compound; space group; method; volume of the conventional unit cell (Z = 1) [Å³]
Cu₂Zn₃Zr₃; P6̄2m, #189; r2SCAN meta-GGA; 137.5